DFT results

## monoclinic Pd<sub>4</sub>NaCsAs<sub>4</sub> in C2/m
r²SCAN results
cell volume: 921.6 Å³
number of formula units Z: 4
volume per atom: 23.04 Å³